La8BiS7 (Fm-3m); r2SCAN; net magnetic moment 0.00 μB per formula unit
Ni2(SO4)3 (R-3); r2SCAN+U; net magnetic moment 0.00 μB per formula unit